DFT results

Formula  Space group  Method  Result
UTlCl5  C2/c  r²SCAN+U  magnetic moment per atom 0.0 μ_B/atom
(100)-oriented RuSrGe3 surface  I4mm  DFT-r2SCAN  r2SCAN molecular adsorption energy of H2 -0.77 eV
i-MAX Al3W4Y2C3  -  DFT-r2SCAN  nearest-neighbour bond length d(W–C) 2.08 angstrom; nearest-neighbour bond length d(Y–C) 2.48 angstrom; Al–Al nearest-neighbor distance 2.75 angstrom
PbHf4C2As  P-6m2  PET-OMat-S (machine-learned potential)  isotropic shear modulus μ (Hill approximation) 84.99 GPa; polycrystalline Young's modulus (Hill) 212.8 GPa; elastic modulus C11 243.3 GPa; elastic modulus C12 85.05 GPa; elastic modulus C13 95.19 GPa; elastic modulus C33 251.6 GPa